formula, method, remark, Seebeck coefficient (300 K) [uV/K]
calcium-zirconium metallic glass (70 at.% Ca and 30 at.% Zr), r2SCAN, a learned potential made the glass; the alloy has partly unmixed; not converged, 5.5
amorphous Cu31Zr27Zn26Si16, r2SCAN, a learned potential made the glass; some cells are partly ordered; not converged, 1.4
W0.55Ir0.4Au0.05 metallic glass, r2SCAN, a learned potential made the glass; not converged, 1.9